First-principles data

crystal & symmetry & functional & volume [Å³/atom] \\
\hline
monoclinic TiBAsO$_6$ & C2 & HSE06 & 11.1 \\